Computed values

Task: estimate the PBEsol result for HfTi3N2 [Amm2].
Answer: total spin moment per formula unit 0.00 μB

Q: What does r2SCAN give for tetragonal Re₄Ga₃Si₅ (rhenium gallium silicide) [P4mm]?
A: The total spin moment per formula unit is 0.00 μB.

Task: estimate the r²SCANh result for triclinic CuSO₄·5H₂O [P1̄].
Answer: total spin moment per formula unit 1.00 μB

Task: estimate the r2SCAN result for CeMn2GeN [Cmcm].
Answer: total spin moment per formula unit 1.0 μB

Q: What does WC give for orthorhombic Pt-Co-Al compound PtCo₅Al₆ [Cmmm]?
A: The total spin moment per formula unit is 1.45 μB.

Q: What does r²SCAN+U give for tetragonal FeScTeO₆ [P4₂nm]?
A: The total spin moment per formula unit is 0.00 μB.

Q: What does r²SCAN+U give for Cs2Cu3FeF12 [P1]?
A: The total spin moment per formula unit is 0.00 μB.

Task: estimate the r2SCAN result for tetragonal AgPN₂ [I4̄m2].
Answer: total spin moment per formula unit 0.00 μB

Task: estimate the r2SCAN result for Li3US4 [I4/mmm].
Answer: total spin moment per formula unit 0.00 μB

Task: estimate the r²SCAN+rVV10 result for MgZnSnSb2Te [P3m1].
Answer: total spin moment per formula unit 0.00 μB

Q: What does HSE06 give for LiTl5O8 [F-43m]?
A: The total spin moment per formula unit is 0.00 μB.

Q: What does LDA give for RhCo2 [P-3m1]?
A: The total spin moment per formula unit is 3.77 μB.

Q: What does HSE06 give for zinc-blende BP [F-43m]?
A: The total spin moment per formula unit is 0.00 μB.

Q: What does r2SCAN give for GaAlN2 [Pmc21]?
A: The total spin moment per formula unit is 0.00 μB.

Task: estimate the r2SCAN result for cubic cesium manganese ferrocyanide [Fm3̄m].
Answer: total spin moment per formula unit 5.00 μB

Q: What does r2SCAN give for Cu3In2GaSe6 [C2]?
A: The total spin moment per formula unit is 0.00 μB.

Task: estimate the r2SCAN result for orthorhombic LuZrTaO₆ (lutetium zirconium tantalum oxide) [Pmn2₁].
Answer: total spin moment per formula unit 0.00 μB

Q: What does r2SCAN give for cubic Cr₄Al₁₃Si₄ (chromium aluminum silicide) [F4̄3m]?
A: The total spin moment per formula unit is 2.27 μB.

Task: estimate the PBE result for LaNi2BO6 [R32] (remark: another spin order may be lower).
Answer: total spin moment per formula unit 1.96 μB

Q: What does r2SCAN give for hexagonal CsCa(CO₃)F [P6̄2m]?
A: The total spin moment per formula unit is 0.00 μB.

Task: estimate the r2SCAN result for CoNi2Cd [P4/mmm] (remark: another spin order may be lower).
Answer: total spin moment per formula unit 2.95 μB

Task: estimate the HSE06+D3 result for rhombohedral SrLaAsTe [R3m].
Answer: total spin moment per formula unit 0.00 μB

Q: What does r²SCAN+rVV10 give for Li2PbS2 [P-3m1]?
A: The total spin moment per formula unit is 0.00 μB.

Task: estimate the r2SCAN result for C15 PrOs₂ (remark: 4f moments left out).
Answer: total spin moment per formula unit 0.00 μB